CaHf$_{2}$Pt$_{3}$ [P4/mmm] by optB88-vdW → conventional cell volume (6 atoms) 119.0 Å³
Hf$_{2}$TaB$_{2}$C$_{2}$ [Immm] by GGA-PBE → conventional cell volume 156.1 Å³, number of formula units Z 2
HfVW$_{2}$ [Cmmm] by r²SCAN+rVV10 → conventional cell volume (Z = 2) 129.1 Å³, volume per atom 16.14 Å³
AgSb$_{3}$ [Pm$\bar{3}$m] by GGA-PBE → conventional cell volume (Z = 1) 102.4 Å³
Ga$_{2}$SeS [R3m] by r²SCAN → conventional cell volume (hexagonal axes, 12 atoms) 289.4 Å³
TaCo$_{3}$ [R$\bar{3}$m] by r²SCAN → conventional cell volume (hexagonal axes) 426.2 Å³, number of atoms in the cell 36
C14 ScRu$_{2}$ by r²SCAN → conventional cell volume (12 atoms) 193.6 Å³
Fe9O10 [P-1] by GGA-PBEsol (remark: not the ground state) → conventional cell volume (Z = 1) 186.6 Å³, volume per atom 9.819 Å³